Simulation summary

1. Hf1 Pt1 Se3 Te1 (P3m1): vdW-DF2 volume of the unit cell 170.5 Å³, number of atoms in the cell 6
2. ordered SrZr0.5Ti0.5O3 (P4mm): DFT-PBE volume of the unit cell (10 atoms) 136.3 Å³
3. Cd1 Cs1 K1 O2 (Pnma): DFT-r2SCAN volume of the unit cell 411.6 Å³, number of formula units Z 4, volume per atom 20.58 Å³
4. Hg3Cd3SeTe5 (P3m1): vdW-DF2 volume of the unit cell (Z = 1) 469.9 Å³
5. Nb3V3RhGa (R3): PET-OMat-S (machine-learned potential) volume of the unit cell (hexagonal axes, 24 atoms) 374.5 Å³
6. B2 La2 Ni1 Pd1 Rh4 (I4/mmm): SevenNet-l3i5 (machine-learned potential) volume of the unit cell 312.0 Å³, number of formula units Z 2
7. Hg1 K1 P1 S4 (I-4): BEEF-vdW volume of the unit cell (14 atoms) 443.5 Å³, volume per atom 31.68 Å³
8. Nb1 O8 Ta2 V1 (Cmmm): DFT-PBEsol volume of the unit cell 272.6 Å³, number of atoms in the cell 24, volume per atom 11.36 Å³
9. TiVGa (Cmcm): DFT-PBE volume of the unit cell 368.2 Å³, number of formula units Z 8, volume per atom 15.34 Å³
10. Ca1 Cd2 Cu9 (P4/mbm): DFT-PBEsol volume of the unit cell (24 atoms) 340.3 Å³
11. As2 Ba1 Ru1 (R-3m): DFT-PBEsol volume of the unit cell (hexagonal axes) 262.6 Å³, number of formula units Z 3
12. Sc4FeAl3 (P4/mmm): DFT-PBEsol volume of the unit cell (Z = 1) 141.8 Å³
13. Nb5W3 (P4/mmm): DFT-r2SCAN volume of the unit cell 136.9 Å³, number of atoms in the cell 8
14. Al2 As3 Ga1 (I-4m2): PET-OMAD-S (machine-learned potential) volume of the unit cell 274.3 Å³, number of atoms in the cell 12
15. As1 I1 O2 Pb1 (Cc): HSE06+D3 volume of the unit cell (20 atoms) 420.8 Å³
16. Hf6 N9 Na2 Tl1 (P-31m): DFT-PBEsol volume of the unit cell 237.1 Å³, number of formula units Z 1